DFT results

Task: estimate the r2SCAN meta-GGA result for Ca5Rh3 in P63/mcm.
Answer: field gradient Vzz (Rh) -6.45 ×10²¹ V/m² and field gradient's asymmetry (Rh) 0.53

Q: What does r2SCAN+rVV10 give for LiGa(NH2)4 in P21/c?
A: The field gradient Vzz (Li) is -0.041 ×10²¹ V/m², the field gradient's asymmetry (Li) is 0.68, the quadrupole coupling size (Li) is 0.039 MHz, the highest NQR line (Li) is 0.021 MHz, the field gradient Vzz (Ga) is 1.30 ×10²¹ V/m² and the field gradient's asymmetry (Ga) is 0.49.

Q: What does r2SCAN meta-GGA give for Mg4NiRh3 in R-3m?
A: The field gradient Vzz (Ni) is 0.45 ×10²¹ V/m², the field gradient's asymmetry (Ni) is 0.00, the quadrupole coupling size (Ni) is 1.75 MHz and the highest NQR line (Ni) is 0.875 MHz.

Q: What does r2SCAN meta-GGA give for PbPdUO6 in P-31c?
A: The field gradient Vzz (Pb) is -8.42 ×10²¹ V/m², the field gradient's asymmetry (Pb) is 0.00, the field gradient Vzz (U) is 37.0 ×10²¹ V/m², the field gradient's asymmetry (U) is 0.00, the field gradient Vzz (O) is 11.1 ×10²¹ V/m² and the field gradient's asymmetry (O) is 0.37.

Task: estimate the r2SCAN+rVV10 result for Na2AgPaBr8 in P2/m.
Answer: field gradient Vzz (Na) 0.69 ×10²¹ V/m², field gradient's asymmetry (Na) 0.29, quadrupole coupling size (Na) 1.74 MHz, highest NQR line (Na) 0.885 MHz, field gradient Vzz (Ag) -15.1 ×10²¹ V/m² and field gradient's asymmetry (Ag) 0.23

Q: What does r2SCAN meta-GGA give for ScIr4Al3 in P4/mmm?
A: The field gradient Vzz (Sc) is 0.19 ×10²¹ V/m², the field gradient's asymmetry (Sc) is 0.00, the quadrupole coupling size (Sc) is 1.01 MHz and the highest NQR line (Sc) is 0.216 MHz.

Task: estimate the r2SCAN meta-GGA result for La2Ru2Ge2C in C2/m.
Answer: field gradient Vzz (C) -3.25 ×10²¹ V/m² and field gradient's asymmetry (C) 0.23

Task: estimate the r2SCAN meta-GGA result for Ta5Fe3 in P63/mcm.
Answer: field gradient Vzz (Fe) 1.86 ×10²¹ V/m² and field gradient's asymmetry (Fe) 0.38

Q: What does r2SCAN+rVV10 give for C9H9NO3S in P-1?
A: The field gradient Vzz (N) is -11.2 ×10²¹ V/m², the field gradient's asymmetry (N) is 0.11, the quadrupole coupling size (N) is 5.51 MHz, the highest NQR line (N) is 4.28 MHz, the field gradient Vzz (S) is 5.23 ×10²¹ V/m² and the field gradient's asymmetry (S) is 0.35.

Q: What does r2SCAN meta-GGA give for Sc2ZrRu in Immm?
A: The field gradient Vzz (Sc) is 4.42 ×10²¹ V/m², the field gradient's asymmetry (Sc) is 0.38, the quadrupole coupling size (Sc) is 23.5 MHz, the highest NQR line (Sc) is 4.96 MHz, the field gradient Vzz (Zr) is 5.54 ×10²¹ V/m² and the field gradient's asymmetry (Zr) is 0.76.

Q: What does r2SCAN meta-GGA give for Sc8OS3 in R-3m?
A: The field gradient Vzz (O) is 0.02 ×10²¹ V/m², the field gradient Vzz (S) is -2.54 ×10²¹ V/m², the field gradient's asymmetry (S) is 0.11, the quadrupole coupling size (S) is 4.27 MHz and the highest NQR line (S) is 2.14 MHz.

Task: estimate the r2SCAN+rVV10 result for SrCa2InN in P4/mmm.
Answer: field gradient Vzz (Sr) -14.5 ×10²¹ V/m², field gradient's asymmetry (Sr) 0.24, quadrupole coupling size (Sr) 107 MHz, highest NQR line (Sr) 17.8 MHz, field gradient Vzz (Ca) -9.43 ×10²¹ V/m² and field gradient's asymmetry (Ca) 0.07

Task: estimate the r2SCAN meta-GGA result for LaHfTiIr2 in I-4m2.
Answer: field gradient Vzz (La) 6.96 ×10²¹ V/m², field gradient's asymmetry (La) 0.00, quadrupole coupling size (La) 34.7 MHz, highest NQR line (La) 7.43 MHz and field gradient's asymmetry (Hf) 0.00

Q: What does r2SCAN+rVV10 give for ordered SnTe0.25Se0.75 in Pm?
A: The field gradient Vzz (Te) is -9.62 ×10²¹ V/m² and the field gradient's asymmetry (Te) is 0.91.

Task: estimate the r2SCAN+U result for CrWO4 in Cmmm.
Answer: field gradient Vzz (Cr) -2.92 ×10²¹ V/m², field gradient's asymmetry (Cr) 0.73, quadrupole coupling size (Cr) 10.6 MHz, highest NQR line (Cr) 5.73 MHz, field gradient Vzz (W) 8.64 ×10²¹ V/m² and field gradient's asymmetry (W) 0.79

Task: estimate the r2SCAN meta-GGA result for NiRu2Ir3 in C2/m.
Answer: field gradient Vzz (Ni) 1.72 ×10²¹ V/m², field gradient's asymmetry (Ni) 0.37, quadrupole coupling size (Ni) 6.72 MHz, highest NQR line (Ni) 3.44 MHz, field gradient Vzz (Ru) -3.30 ×10²¹ V/m² and field gradient's asymmetry (Ru) 0.30

Q: What does r2SCAN+rVV10 give for CsK2MgBr5 in Immm?
A: The field gradient Vzz (Cs) is 4.34 ×10²¹ V/m², the field gradient's asymmetry (Cs) is 0.39, the quadrupole coupling size (Cs) is 0.360 MHz, the highest NQR line (Cs) is 0.076 MHz, the field gradient Vzz (K) is -0.98 ×10²¹ V/m² and the field gradient's asymmetry (K) is 0.30.

Q: What does r2SCAN+U give for PbIn2UBr8 in P-1?
A: The field gradient Vzz (Pb) is -17.3 ×10²¹ V/m², the field gradient's asymmetry (Pb) is 0.55, the field gradient Vzz (In) is 6.61 ×10²¹ V/m², the field gradient's asymmetry (In) is 0.71, the quadrupole coupling size (In) is 123 MHz and the highest NQR line (In) is 19.7 MHz.

Q: What does r2SCAN meta-GGA give for UCoGa in P-62m?
A: The field gradient Vzz (Ga) is -3.83 ×10²¹ V/m², the field gradient's asymmetry (Ga) is 0.26, the quadrupole coupling size (Ga) is 15.8 MHz and the highest NQR line (Ga) is 8.00 MHz.

Task: estimate the r2SCAN meta-GGA result for Ti12Sn3Bi in Pmmm.
Answer: field gradient Vzz (Bi) 3.39 ×10²¹ V/m², field gradient's asymmetry (Bi) 0.29, quadrupole coupling size (Bi) 34.6 MHz and highest NQR line (Bi) 5.73 MHz

Task: estimate the r2SCAN meta-GGA result for ScGa3Al2 in Cmmm.
Answer: field gradient Vzz (Sc) 0.22 ×10²¹ V/m², field gradient's asymmetry (Sc) 0.14, quadrupole coupling size (Sc) 1.16 MHz, highest NQR line (Sc) 0.249 MHz, field gradient Vzz (Al) 0.81 ×10²¹ V/m² and field gradient's asymmetry (Al) 0.74

Q: What does r2SCAN meta-GGA give for Cr8Co in I4/mmm?
A: The field gradient Vzz (Co) is -0.39 ×10²¹ V/m², the field gradient's asymmetry (Co) is 0.00, the quadrupole coupling size (Co) is 3.96 MHz and the highest NQR line (Co) is 0.848 MHz.

Task: estimate the r2SCAN meta-GGA result for Ti11Rh4Pd9 in Cmmm.
Answer: field gradient Vzz (Rh) 4.02 ×10²¹ V/m² and field gradient's asymmetry (Rh) 0.32

Task: estimate the r2SCAN meta-GGA result for Sr3Ga2Ge4 in C2/m.
Answer: field gradient Vzz (Ga) 1.19 ×10²¹ V/m², field gradient's asymmetry (Ga) 0.23, quadrupole coupling size (Ga) 4.93 MHz and highest NQR line (Ga) 2.49 MHz